First-principles data

Task: estimate the r2SCAN+rVV10 result for C12H24CdN10O10 in P-1.
Answer: Vzz at the Cd nucleus 4.86 ×10²¹ V/m² and (Vxx − Vyy)/Vzz at the Cd site 0.71

Q: What does r2SCAN meta-GGA give for Sr₂PtGa₄Sn₂ in #139?
A: The Vzz at the Sr nucleus is -0.59 ×10²¹ V/m², the (Vxx − Vyy)/Vzz at the Sr site is 0.00, the Sr NQCC (absolute value) is 4.38 MHz, the highest nuclear quadrupole resonance frequency of strontium is 0.731 MHz, the Vzz at the Ga nucleus is -3.69 ×10²¹ V/m² and the (Vxx − Vyy)/Vzz at the Ga site is 0.61.

Task: estimate the r2SCAN meta-GGA result for Ba₂Sr₃In₅Sn in #187.
Answer: Vzz at the Ba nucleus -0.52 ×10²¹ V/m², (Vxx − Vyy)/Vzz at the Ba site 0.00, Ba NQCC (absolute value) 2.97 MHz, highest nuclear quadrupole resonance frequency of barium 1.48 MHz, Vzz at the Sn nucleus 1.59 ×10²¹ V/m² and (Vxx − Vyy)/Vzz at the Sn site 0.00

Task: estimate the r2SCAN meta-GGA result for Ba₄IrIn in #15.
Answer: Vzz at the In nucleus -6.75 ×10²¹ V/m², (Vxx − Vyy)/Vzz at the In site 0.32, In NQCC (absolute value) 126 MHz and highest nuclear quadrupole resonance frequency of indium 20.8 MHz

Q: What does r2SCAN meta-GGA give for Pa(SO₄)₂F in #164?
A: The Vzz at the F nucleus is 11.1 ×10²¹ V/m² and the (Vxx − Vyy)/Vzz at the F site is 0.00.

Task: estimate the r2SCAN+rVV10 result for K4Y3PaS8 in R-3m.
Answer: Vzz at the Y nucleus 1.82 ×10²¹ V/m² and (Vxx − Vyy)/Vzz at the Y site 0.57

Task: estimate the r2SCAN meta-GGA result for Sr₆Ag₃Fe₅O₁₀Se₄ in #21.
Answer: Vzz at the Se nucleus 14.4 ×10²¹ V/m² and (Vxx − Vyy)/Vzz at the Se site 0.06

Task: estimate the r2SCAN meta-GGA result for BaPr2ZnS5 in I4/mcm.
Answer: Vzz at the Ba nucleus -4.12 ×10²¹ V/m², (Vxx − Vyy)/Vzz at the Ba site 0.00, Ba NQCC (absolute value) 23.5 MHz, highest nuclear quadrupole resonance frequency of barium 11.8 MHz, Vzz at the Zn nucleus -2.91 ×10²¹ V/m² and (Vxx − Vyy)/Vzz at the Zn site 0.00